First-principles data

crystal  space group  theory  result
Ag₃Ti₃CrO₈  R3̄m  PBE+U  cell volume V (hexagonal axes, 45 atoms) 661.0 Å³; volume per atom 14.69 Å³
RuPdAs₄  Fdd2  PBEsol  cell volume V 840.0 Å³; number of atoms in the cell 48
MgCd₂SSe₂  Cmc2₁  PBEsol  cell volume V (Z = 4) 628.4 Å³; volume per atom 26.18 Å³
HfZrS4  P-3m1  PET-OMat-S+D3(BJ) (machine-learned potential)  cell volume V 129.9 Å³; number of atoms in the cell 6
BaBiO₂I  Cmcm  PBEsol  cell volume V 489.5 Å³; number of atoms in the cell 20; volume per atom 24.48 Å³
ThTe₂S  P2₁/m  r²SCAN+rVV10  cell volume V (8 atoms) 250.7 Å³
Pt3Rh  Cmmm  r²SCAN-L  cell volume V (Z = 2) 122.3 Å³; volume per atom 15.29 Å³
Ca3Zn4Sn4  Immm  r2SCAN  cell volume V (Z = 2) 510.2 Å³